DFT results

trigonal NaFePdF₆ (space group P312, trigonal) by r2SCAN → unit-cell volume (9 atoms) 121.4 Å³, volume per atom 13.49 Å³
rhombohedral SrCa₃O₄ (space group R3̄m, rhombohedral) by SevenNet-l3i5 (machine-learned potential) → unit cell volume (hexagonal axes) 360.5 Å³, number of formula units Z 3
monoclinic Rb₂MgU₂Te₆ (space group C2/m, monoclinic) by r²SCAN+rVV10 → cell volume 858.9 Å³, number of formula units Z 2
orthorhombic Sc₄Bi₃Te (space group Pmm2, orthorhombic) by r²SCAN+rVV10 → unit-cell volume 214.6 Å³, number of atoms in the cell 8
hexagonal TbNiZn (space group P6̄2m, hexagonal) by r2SCAN → unit cell volume (9 atoms) 158.0 Å³
orthorhombic Sr₂Mn₃Ti₂O₁₀ (space group Imm2, orthorhombic) by r2SCAN → unit-cell volume (34 atoms) 390.0 Å³
tetragonal RbMg₂AsSe (space group I4̄m2, tetragonal) by r2SCAN → volume of the conventional unit cell (10 atoms) 320.2 Å³, volume per atom 32.02 Å³
tetragonal IrRu (space group I4₁/amd, tetragonal) by rev-vdW-DF2 → volume of the unit cell 111.8 Å³, number of atoms in the cell 8
trigonal TlLu(SeO₄)₂ (space group P3̄m1, trigonal) by r2SCAN → unit cell volume (12 atoms) 216.1 Å³, volume per atom 18.01 Å³
orthorhombic Cs₂ZnSn₃Se₈ (space group P2₁2₁2₁, orthorhombic) by PBE (remark: it relaxed far from the starting structure) → unit-cell volume 2062 Å³, number of atoms in the cell 56, volume per atom 36.83 Å³
monoclinic Ba₂GeO₃ (space group P2₁/c, monoclinic) by r2SCAN → volume of the unit cell (Z = 4) 450.5 Å³, volume per atom 18.77 Å³
orthorhombic MgNi₅ (space group Cmmm, orthorhombic) by r2SCAN → unit cell volume (12 atoms) 136.0 Å³
Na2SO4 (space group Pnma) by r²SCAN+rVV10 → unit cell volume 338.0 Å³, number of formula units Z 4
tetragonal AgCu₂Cl₃ (space group I4̄m2, tetragonal) by PBEsol → cell volume (Z = 2) 246.2 Å³
monoclinic GaIn₃PAs₃ (space group Cm, monoclinic) by SCAN+rVV10 → unit cell volume (16 atoms) 414.1 Å³
α-ZrSi (space group Pnma) by PBEsol → cell volume 138.5 Å³, number of formula units Z 4, volume per atom 17.31 Å³